MACE-MPA-0 (machine-learned potential) run on CoAg3 (space group Pmmm, no. 47) finished: volume of the conventional unit cell (Z = 1) = 65.29 Å³
PBEsol run on Be2CuScTe4 (space group Ama2) finished: volume of the conventional unit cell (32 atoms) = 823.6 Å³
PBE0 run on defect chalcopyrite mercury gallium selenide finished: volume of the conventional unit cell = 367.2 Å³, number of atoms in the cell = 14, volume per atom = 26.23 Å³
r2SCAN run on Cs2TlGaH6 (space group Fm-3m, no. 225) finished: volume of the conventional unit cell = 680.4 Å³, number of formula units Z = 4
PBEsol run on Hg4Ag3 (space group I4/mmm, no. 139) finished: volume of the conventional unit cell = 270.5 Å³, number of formula units Z = 2
r2SCAN run on Ca6SnSiN2 (space group Fm-3m, no. 225) finished: volume of the conventional unit cell = 904.5 Å³, number of formula units Z = 4
PBEsol run on PtCo3Si4 (space group Amm2, no. 38) finished: volume of the conventional unit cell (16 atoms) = 188.0 Å³, volume per atom = 11.75 Å³
MACE-MPA-0 (machine-learned potential) run on Ni2GeSi (space group Pmn21, no. 31) finished: volume of the conventional unit cell = 102.8 Å³, number of formula units Z = 2, volume per atom = 12.85 Å³
r2SCAN+SOC run on Sc3C2 (space group P-3m1, no. 164) finished: volume of the conventional unit cell (Z = 1) = 83.32 Å³, volume per atom = 16.66 Å³
r2SCAN+rVV10 run on Hg3W4Mo2Se12 (space group C2/m, no. 12) finished: volume of the conventional unit cell = 913.9 Å³, number of atoms in the cell = 42
BEEF-vdW run on NaLi2AgSr2S4 (space group Cm, no. 8) finished: volume of the conventional unit cell (20 atoms) = 455.0 Å³
r2SCAN+SOC run on V2NbRu (space group P4/mmm) finished: volume of the conventional unit cell = 57.26 Å³, number of atoms in the cell = 4
r2SCAN+rVV10 run on Cs4MgBr6 (space group R-3c, no. 167) finished: volume of the conventional unit cell (hexagonal axes, Z = 6) = 2599 Å³
PBEsol run on Fe2Co5Ni3 (space group P3m1, no. 156) finished: volume of the conventional unit cell = 104.8 Å³, number of formula units Z = 1
PET-OMat-S (machine-learned potential) run on PtNi2 (space group Cmcm, no. 63) finished: volume of the conventional unit cell = 150.2 Å³, number of formula units Z = 4, volume per atom = 12.52 Å³
MACE-MPA-0 (machine-learned potential) run on MnPtNi2 (space group C2/m, no. 12) finished: volume of the conventional unit cell (8 atoms) = 103.5 Å³
PET-OMat-S (machine-learned potential) run on ZnCd4S2Te3 (space group R3m, no. 160) finished: volume of the conventional unit cell (hexagonal axes) = 921.6 Å³, number of atoms in the cell = 30
r2SCAN+rVV10 run on AgAu2GeSe4 (space group I222, no. 23) finished: volume of the conventional unit cell = 378.7 Å³, number of formula units Z = 2
PET-MAD-S 1.6 (machine-learned potential) run on L12 Al3Y finished: volume of the conventional unit cell = 76.78 Å³, number of atoms in the cell = 4
r2SCAN+rVV10 run on C5H3O5N3 (space group Pna21, no. 33) finished: volume of the conventional unit cell (64 atoms) = 631.7 Å³
r2SCAN run on double perovskite barium yttrium tantalate (space group Fm-3m, no. 225) finished: volume of the conventional unit cell = 605.2 Å³, number of atoms in the cell = 40
PET-OMat-S (machine-learned potential) run on AlSb2GaN4 (space group I-4, no. 82) finished: volume of the conventional unit cell (16 atoms) = 236.5 Å³, volume per atom = 14.78 Å³
r2SCAN run on strontium hexafluoroplumbate (space group R-3, no. 148) finished: volume of the conventional unit cell (hexagonal axes) = 324.0 Å³, number of formula units Z = 3, volume per atom = 13.50 Å³
r2SCAN run on Mg2ZnGa2 (space group P4/mbm) finished: volume of the conventional unit cell (10 atoms) = 184.1 Å³, volume per atom = 18.41 Å³